With r2SCAN+rVV10, we obtain for Cs3InSb2 in P-1 a density of 4.79 g/cm³, an energy above competing phases of -6 meV/atom and a cohesive energy of 2.37 eV/atom. With r²SCAN, we obtain for BiAsO3 in P21/c a highest phonon frequency of 790 cm-1, a highest longitudinal phonon frequency at gamma of 790 cm-1, a mean phonon frequency of 303 cm-1, a Debye temperature of the mean phonon frequency of 581 K, a widest phonon gap of 58 cm-1 and a zero point energy of 56.3 meV/atom.